Calculated properties

Calculations on Zr5C2N3 (space group R-3m) with PET-OMAD-S (machine-learned potential) yield a cell volume (hexagonal axes) of 364.9 Å³ and a number of atoms in the cell of 30.
Calculations on NaAlPH (space group P6_3mc) with WC yield a unit-cell volume of 138.0 Å³ and a number of formula units Z of 2.